Calculated properties

| compound | symmetry | functional | ΔH$_f$ [eV atom⁻¹] |
|---|---|---|---|
| tetragonal ordered Hf$_{0.5}$Ti$_{0.5}$Ga$_2$Al$_3$ | I-42m, #121 | PBEsol | -0.23 |